Computed values

At the r2SCAN+rVV10 with HSE06 band edges level, interstitial O in Zn(NH3)CO3 in Pna21 shows an E(0/−1) - E_VBM of 3.08 eV, an E_CBM - E(0/−1) of 2.72 eV, an E(−1/−2) - E_VBM of 3.10 eV and an E_CBM - E(−1/−2) of 2.70 eV.

According to r2SCAN+rVV10 with HSE06 band edges, Cu on Ta's site in AgCu2TaSe4 in P-42m has an E(−2/−3) - E_VBM of 2.26 eV and an E_CBM - E(−2/−3) of 0.05 eV.

According to r2SCAN with HSE06 band edges, a Zr-on-La antisite in La₂Zr₂O₇ (lanthanum zirconate) in C2/m (remark: further charges may be stable) has an E(+1/0) - E_VBM of 4.85 eV and an E_CBM - E(+1/0) of 0.79 eV.

At the r2SCAN with HSE06 band edges level, a vacancy on the Na sublattice in sodium silver fluoride Na₄AgF₅ in Immm (site 4i at 0 0 0.4) (remark: further charges may be stable; Its formation energy is below zero at every Fermi level, so either the crystal takes up this defect in bulk, or a competing phase that would limit it isn't listed) shows an E(0/−1) - E_VBM of 1.82 eV and an E_CBM - E(0/−1) of 1.85 eV.

According to r2SCAN with HSE06 band edges, a vacancy on the Mo sublattice in BaMo₄O₈(PO₄)₂ in I-42m has an E(−2/−3) - E_VBM of 2.55 eV, an E_CBM - E(−2/−3) of 0.66 eV, an E(−3/−4) - E_VBM of 3.15 eV and an E_CBM - E(−3/−4) of 0.06 eV.

At the r2SCAN with HSE06 band edges level, Sb on Ge's site in CuGePS in R3m shows an E(+1/0) - E_VBM of 0.40 eV and an E_CBM - E(+1/0) of 0.24 eV.

According to HSE06, Te at the Sb position in Ca₂Sb₂S₅ in P2₁/c (site 4e at 0.38 0.66 0.95) has an E(+1/−1) - E_VBM of 1.36 eV, an E_CBM - E(+1/−1) of 0.78 eV, an E(−1/−3) - E_VBM of 1.69 eV and an E_CBM - E(−1/−3) of 0.46 eV.

At the r2SCAN with HSE06 band edges level, a Li-on-Ba antisite in lithium barium rhenium nitride LiBa₂ReN₄ in P2₁/m (site 2e at 0.69 0.25 0.42) (remark: further charges may be stable) shows an E(0/−1) - E_VBM of 0.60 eV and an E_CBM - E(0/−1) of 2.23 eV.

According to DD-RSH-CAM, a vacancy on the F sublattice in zinc rhodium fluoride ZnRhF₅ in C2/c (site 4e at 0 0.12 0.25) has an E(+1/0) - E_VBM of 0.13 eV, an E_CBM - E(+1/0) of 6.51 eV, an E(0/−1) - E_VBM of 3.91 eV and an E_CBM - E(0/−1) of 2.73 eV.

According to r2SCAN with HSE06 band edges, N at the O position in SrTiO₃ (STO) in Imma (site 8g at 0.25 0.51 0.25) (remark: further charges may be stable; By its imaginary polar vibration the perfect crystal would distort at 0 K, and these numbers are for the undistorted form) has an E(+3/+2) - E_VBM of 1.11 eV, an E_CBM - E(+3/+2) of 2.27 eV, an E(+2/−1) - E_VBM of 1.50 eV and an E_CBM - E(+2/−1) of 1.88 eV.

According to r2SCAN with HSE06 band edges, Mg on Sc's site in rock-salt ScN in Fm-3m has an E(0/−1) - E_VBM of 0.00 eV and an E_CBM - E(0/−1) of 0.92 eV.

At the r2SCAN level, the C-O pair (C_S–O_S) in 2H-molybdenum disulphide in P6₃/mmc (remark: C_S–O_S(-1) has its parts in two layers; at or just beyond a band edge in HSE06) shows an E(−1/−2) - E_VBM of 1.09 eV.

According to r2SCAN with HSE06 band edges, an Al-on-Ca antisite in calcium aluminum phosphide Ca₃AlP₃ in Pnma (site 4c at 0.27 0.25 0.29) has an E(+1/0) - E_VBM of 1.54 eV and an E_CBM - E(+1/0) of 0.02 eV.

At the DD-RSH-CAM level, a vacancy on the P sublattice in ordered ZnSnAs₀.₅P₁.₅ in C2 (site 4c at 0.25 0.26 0.77) (remark: further charges may be stable) shows an E(+1/0) - E_VBM of 0.64 eV, an E_CBM - E(+1/0) of 0.82 eV, an E(0/−1) - E_VBM of 0.96 eV and an E_CBM - E(0/−1) of 0.50 eV.

At the r2SCAN with HSE06 band edges level, C at the P position in luzonite-type In₀.₂₅Ga₀.₇₅P shows an E(0/−1) - E_VBM of 0.06 eV and an E_CBM - E(0/−1) of 1.99 eV.

At the PBE0 level, the Ga-Ti pair (Ga_Zr–Ti_Zr) in monoclinic zirconium dioxide (remark: the host may rearrange around Ga_Zr–Ti_Zr(+1); a level of Ga_Zr–Ti_Zr may be missing) shows an E(+1/0) - E_VBM of 1.01 eV.

According to HSE06, the C-Cu pair (C_As–Cu_Ga) in GaAs (gallium arsenide) has an E(−1/−2) - E_VBM of 0.35 eV, an E_CBM - E(−1/−2) of 1.00 eV, an E(−2/−3) - E_VBM of 0.81 eV and an E_CBM - E(−2/−3) of 0.54 eV.

At the HSE06 level, C at the O position in a-In₄₀O₆₀ (mean over sites) (remark: this method failed its lab check; a learned potential made the glass; often metastable) shows an E(−1/−2) - E_VBM of 2.53 eV and an E_CBM - E(−1/−2) of -0.46 eV.

At the HSE06 level, O vacancy in Sr2NdTaO6 in P21/c (site 4e at 0.18 0.04 0.27) (remark: further charges may be stable; 4f levels left out) shows an E(+2/+1) - E_VBM of 3.60 eV, an E_CBM - E(+2/+1) of 1.67 eV, an E(+1/0) - E_VBM of 4.40 eV and an E_CBM - E(+1/0) of 0.88 eV.

At the HSE06 level, a vacancy on the Ge sublattice in Li₂SrGeS₄ in I-42m (remark: further charges may be stable) shows an E(+2/0) - E_VBM of 1.61 eV, an E_CBM - E(+2/0) of 1.64 eV, an E(0/−2) - E_VBM of 1.62 eV, an E_CBM - E(0/−2) of 1.62 eV, an E(−2/−4) - E_VBM of 2.97 eV and an E_CBM - E(−2/−4) of 0.27 eV.

According to r2SCAN+rVV10 with HSE06 band edges, Sn at the Sb position in Sb₂Te₃ (antimony(III) telluride) in C2/m (site 4i at 0.02 0 0.29) (remark: further charges may be stable) has an E(+1/−1) - E_VBM of 0.09 eV and an E_CBM - E(+1/−1) of 0.43 eV.

At the r2SCAN+rVV10 with HSE06 band edges level, a Te-on-Zn antisite in cadmium zinc telluride CdZn₂Te₃ in Cc (site 4a at 0.0 0.42 0.0) shows an E(+2/+1) - E_VBM of 0.17 eV, an E_CBM - E(+2/+1) of 1.84 eV, an E(+1/0) - E_VBM of 0.59 eV, an E_CBM - E(+1/0) of 1.43 eV, an E(0/−1) - E_VBM of 1.33 eV and an E_CBM - E(0/−1) of 0.68 eV.

At the r2SCAN with HSE06 band edges level, a vacancy on the Sr sublattice in SrSnTeO₆ in P312 shows an E(−1/−2) - E_VBM of 1.72 eV and an E_CBM - E(−1/−2) of 2.87 eV.

According to r2SCAN with HSE06 band edges, an O self-interstitial in Sc(TeO₃)F in Pnna (remark: further charges may be stable) has an E(0/−2) - E_VBM of 2.09 eV and an E_CBM - E(0/−2) of 2.50 eV.

At the r2SCAN with HSE06 band edges level, Cl at the O position in scandium indium oxide Sc₂In₄O₉ in P-3c1 (site 12g at 0.04 0.36 0.92) (remark: further charges may be stable) shows an E(+1/0) - E_VBM of 3.99 eV and an E_CBM - E(+1/0) of 0.02 eV.

At the HSE06 level, N at the O position in YBS₃O₁₂ in C2/c (site 8f at 0.03 0.25 0.88) shows an E(+2/+1) - E_VBM of 0.52 eV, an E_CBM - E(+2/+1) of 7.05 eV, an E(+1/0) - E_VBM of 1.49 eV, an E_CBM - E(+1/0) of 6.07 eV, an E(0/−1) - E_VBM of 2.88 eV and an E_CBM - E(0/−1) of 4.69 eV.

At the r2SCAN+rVV10 with HSE06 band edges level, Nd on Ge's site in Ge4SeS3 in P-1 (site 2i at 0.38 0.25 0.88) (remark: further charges may be stable; 4f levels left out) shows an E(+1/0) - E_VBM of 1.62 eV and an E_CBM - E(+1/0) of 0.01 eV.

According to DD-RSH-CAM, interstitial H in Ca5Bi3F in I4/mcm has an E(0/−1) - E_VBM of 0.00 eV and an E_CBM - E(0/−1) of 0.42 eV.

At the HSE06 level, a vacancy on the O sublattice in DyOF (dysprosium oxyfluoride) in R-3m (remark: further charges may be stable; 4f levels left out) shows an E(+2/+1) - E_VBM of 4.37 eV, an E_CBM - E(+2/+1) of 2.29 eV, an E(+1/0) - E_VBM of 4.74 eV, an E_CBM - E(+1/0) of 1.93 eV, an E(0/−1) - E_VBM of 5.98 eV and an E_CBM - E(0/−1) of 0.68 eV.

According to r2SCAN with HSE06 band edges, Mn on Li's site in β-Li3TaO4 in C2/c (site 8f at 0.18 0.38 0.36) has an E(+3/+2) - E_VBM of 2.19 eV, an E_CBM - E(+3/+2) of 4.02 eV, an E(+2/+1) - E_VBM of 2.98 eV, an E_CBM - E(+2/+1) of 3.23 eV, an E(+1/0) - E_VBM of 5.00 eV and an E_CBM - E(+1/0) of 1.21 eV.

According to r2SCAN+rVV10 with HSE06 band edges, a vacancy on the Zn sublattice in ordered Hg₀.₂₅Zn₀.₇₅Se in Pmn2₁ (site 2a at 0 0.83 0.49) has an E(+2/0) - E_VBM of 0.04 eV, an E_CBM - E(+2/0) of 1.66 eV, an E(0/−2) - E_VBM of 0.58 eV and an E_CBM - E(0/−2) of 1.11 eV.

According to r2SCAN+rVV10 with HSE06 band edges, Sb at the Se position in Hg₂P₂Se₆ in C2/c (site 8f at 0.13 0.2 0.61) (remark: further charges may be stable) has an E(+3/+1) - E_VBM of 0.46 eV, an E_CBM - E(+3/+1) of 1.43 eV, an E(+1/−1) - E_VBM of 0.85 eV and an E_CBM - E(+1/−1) of 1.05 eV.